| formula | space group | theory | remark | result |
|---|---|---|---|---|
| CuGe2P3 | Imm2 | r²SCAN | - | unit cell volume (12 atoms) 229.6 Å³ |
| MgCaOS | R3m | PBE | - | cell volume (hexagonal axes) 194.1 Å³; number of atoms in the cell 12; volume per atom 16.17 Å³ |
| Al3Cu2RhZr3 | P-62m | PBEsol | - | unit-cell volume (9 atoms) 148.4 Å³; volume per atom 16.49 Å³ |
| PtFeSi2 | P4/mmm | HSE06 | - | unit cell volume 50.98 Å³; number of atoms in the cell 4; volume per atom 12.74 Å³ |
| PuNi3-type Fe3Gd | - | r²SCAN | - | cell volume V (hexagonal axes) 574.6 Å³; number of atoms in the cell 36; volume per atom 15.96 Å³ |
| LiNa5O2S | P4/mmm | r2SCANh | - | unit cell volume 163.6 Å³; number of atoms in the cell 9 |
| Cr2AlC MAX phase | P63/mmc | PBEsol | - | unit cell volume (Z = 2) 86.24 Å³ |
| In4Ca4SbAs3 | R3m | PBEsol | - | unit cell volume (hexagonal axes) 994.1 Å³; number of formula units Z 3 |
| SnGeSSe | Pmc2_1 | MACE-MPA-0 (machine-learned potential) | doubtful: it relaxed to a cell whose proportions differ from the given one's by over 8% | conventional cell volume 202.4 Å³; number of formula units Z 2 |
| 2H-aluminum phosphide | - | PBE+D3 | - | cell volume 82.44 Å³; number of formula units Z 2 |
| CdI2-type tin diselenide | - | LDA | - | unit-cell volume 74.88 Å³; number of formula units Z 1 |
| RuTa | P4/mmm | PBE | - | volume of the unit cell (Z = 1) 32.10 Å³; volume per atom 16.05 Å³ |
| GaAlIn2S4 | C2 | WC | - | cell volume V 370.5 Å³; number of formula units Z 2 |
| SnThCs2S4 | P2/m | r2SCAN+SOC | - | unit cell volume (Z = 1) 253.9 Å³; volume per atom 31.74 Å³ |
| CuTmS2 | P3m1 | r²SCAN | - | unit cell volume (Z = 1) 78.32 Å³ |
| Na3Cl2I | P-3m1 | PET-OMAD-S+D3(BJ) (machine-learned potential) | - | conventional cell volume (6 atoms) 143.8 Å³ |
| SiGe | I-4m2 | PBE | - | unit-cell volume 69.03 Å³; number of formula units Z 2 |
| AgLiNaF6 | P-31c | OFR2 | - | unit cell volume (Z = 2) 225.6 Å³ |
| NiFe2V3P6O24 | P1 | r2SCAN+U | - | volume of the unit cell 428.8 Å³; number of atoms in the cell 36 |
| NbCuTe2 | P2_1/m | r²SCAN | - | cell volume V (8 atoms) 181.4 Å³ |
| Co4MnNi3B4 | Amm2 | SevenNet-0 (machine-learned potential) | - | conventional cell volume (Z = 2) 212.3 Å³ |
| Ti | Fm-3m | PBE | - | unit-cell volume (4 atoms) 69.35 Å³ |
| C8H14CuO12 | P2_1 | r2SCAN+rVV10 | - | cell volume 598.5 Å³; number of formula units Z 2 |
| beta-tin germanium | - | r²SCAN | - | cell volume V 74.80 Å³; number of atoms in the cell 4; volume per atom 18.70 Å³ |
| SnZrHfSe6 | P312 | r2SCAN+D3(BJ) | - | unit cell volume 234.3 Å³; number of formula units Z 1; volume per atom 26.03 Å³ |
| B19 IrMo | Pmma | r²SCAN | - | volume of the unit cell (4 atoms) 58.90 Å³ |
| W2TiTa | Pm-3m | EAM (force field) | - | volume of the unit cell 267.3 Å³; number of formula units Z 4 |
| Mg2Sn3O8 | C2/m | HSE06 | - | volume of the conventional unit cell (Z = 2) 322.7 Å³; volume per atom 12.41 Å³ |
| SnSiO4 | Cmmm | LDA | - | volume of the unit cell 117.0 Å³; number of atoms in the cell 12 |
| Cs2Ba2O3 | P21/c | r²SCAN | - | cell volume 389.1 Å³; number of formula units Z 2 |
| Cd4CaS5 | P3m1 | r²SCAN | - | cell volume 528.8 Å³; number of formula units Z 2; volume per atom 26.44 Å³ |
| HfTaN2 | R-3m | r²SCAN | - | unit-cell volume (hexagonal axes) 132.8 Å³; number of formula units Z 3 |